We ran r2SCAN+rVV10 on Ag4GeSb3Te8 (R-3m, #166) and found that its states at the Fermi level per eV per atom of its element (Ag 4d) is 0.072, its states at the Fermi level per eV per atom of its element (Ge 4s) is 0.18, its states at the Fermi level per eV per atom of its element (Ge 4p) is 0.047, its states at the Fermi level per eV per atom of its element (Sb 5s) is 0.11, its states at the Fermi level per eV per atom of its element (Sb 5p) is 0.12 and its states at the Fermi level per eV per atom of its element (Te 5s) is 0.009. When AlN (F-43m) is calculated with SCAN+rVV10, the theoretical band gap is 3.91 eV. In experiments on AlN (F-43m), the band gap is 5.34 eV (zinc blende, indirect). We ran r2SCAN meta-GGA on a self-trapped electron polaron in NdBi2O4Br (P4/mmm, #123) (remark: no self-trapped carrier was found) and found that its trapping energy is 0.00 eV. We ran r2SCAN+rVV10 on a film of bct In(101) on cubic InAs(111)A (remark: this method failed a lab check: work of separation) and found that its work of separation is 1.06 J/m².